DFT results

SevenNet-l3i5+D3(BJ) (machine-learned potential) gives Ca4Hf3SnO12 (P-1) a unit cell volume (Z = 1) of 253.2 Å³.
DFT (PBEsol) gives Pt3Ge (No. 74) a conventional cell volume (16 atoms) of 241.1 Å³.
r2SCAN meta-GGA predicts that Fe3NiAl4 (P4/mmm) has a unit cell volume of 100.6 Å³ and a number of atoms in the cell of 8.
PET-OMat-S (machine-learned potential) predicts that CdGdCsSe3 (No. 63) has a unit cell volume of 802.4 Å³ and a number of atoms in the cell of 24.
DFT (PBEsol) gives HfSTe (No. 216) a conventional cell volume of 1280 Å³ and a number of formula units Z of 16.
r2SCAN meta-GGA predicts that Al3Si2 (No. 166) has a volume of the unit cell (hexagonal axes) of 224.2 Å³, a number of atoms in the cell of 15 and a volume per atom of 14.95 Å³.
DFT-LDA gives HgTe (P3221) (remark: doubtful: it relaxed to a cell whose proportions differ from the given one's by over 8%) a unit-cell volume of 159.7 Å³ and a number of formula units Z of 3.
DFT (PBEsol) predicts that defect chalcopyrite Ga2HgSe4 has a cell volume of 354.2 Å³ and a number of atoms in the cell of 14.
DFT-LDA predicts that SnPbSr6O2 (No. 123) has a volume of the conventional unit cell (10 atoms) of 256.8 Å³ and a volume per atom of 25.68 Å³.
DFT (PBE) predicts that ScInAlN3 (I4mm) has a unit cell volume (12 atoms) of 134.6 Å³.
vdW-DF-C09 gives ZnCd5Se2Te4 (No. 156) a volume of the unit cell of 370.4 Å³ and a number of formula units Z of 1.
HSE06 hybrid DFT predicts that cubic antiperovskite Ca3PN has a unit cell volume of 103.9 Å³ and a number of formula units Z of 1.
r2SCAN meta-GGA predicts that Nb4ZnAlN2 (P-6m2) has a conventional cell volume of 111.9 Å³ and a number of formula units Z of 1.
r2SCAN+D3(BJ) gives Pt2ZrS2Se4 (No. 164) a cell volume (9 atoms) of 197.2 Å³.
DFT (PBE) gives MoRuGe2Si2 (No. 38) a volume of the unit cell (Z = 2) of 172.7 Å³ and a volume per atom of 14.39 Å³.
r2SCAN+rVV10 gives CoTeBr (No. 156) a unit-cell volume of 70.50 Å³, a number of formula units Z of 1 and a volume per atom of 23.50 Å³.
r2SCAN meta-GGA predicts that Th2Se3 (Pnma) has a unit cell volume of 529.8 Å³ and a number of atoms in the cell of 20.
HSE06 hybrid DFT gives AuGeBi (P3m1) a unit cell volume (Z = 1) of 71.00 Å³ and a volume per atom of 23.67 Å³.
r2SCAN+rVV10 gives β-TeO3 a unit cell volume (hexagonal axes) of 271.2 Å³, a number of formula units Z of 6 and a volume per atom of 11.30 Å³.
BEEF-vdW predicts that Sn2ZrHfS8 (No. 10) has a unit cell volume (12 atoms) of 302.4 Å³ and a volume per atom of 25.20 Å³.
r2SCAN+rVV10 gives BiRb2CsO4 (No. 31) a unit cell volume (Z = 2) of 375.2 Å³.
optB86b-vdW predicts that SnCuPdSc (No. 216) has a volume of the unit cell of 270.4 Å³ and a number of formula units Z of 4.
PET-OMat-S (machine-learned potential) gives SnHgEu4S6 (No. 164) a unit cell volume (Z = 1) of 304.7 Å³.
r2SCAN meta-GGA predicts that Co2MnSn (Fm-3m) has a unit cell volume of 210.7 Å³, a number of formula units Z of 4 and a volume per atom of 13.17 Å³.